[r2SCAN + spin-orbit coupling] Zr₃PbCs₂O₈ (R3m, #160): valence-band spin splitting Δv = 0.00 meV, CB spin splitting = 0.00 meV, CB spin-splitting coefficient α = 0.06 eV Å